Computed values

| Crystal | Symmetry | Functional | Remark | Phonon thermal conductivity along the c-axis at room temperature [W/(m·K)] |
|---|---|---|---|---|
| In2Al3Sb5 | R3m | r²SCAN | doubtful | 10.49 |
| rhombohedral In1 Na1 O2 | R3m | GGA-PBEsol | doubtful: two programs disagree under PBEsol | 4.971 |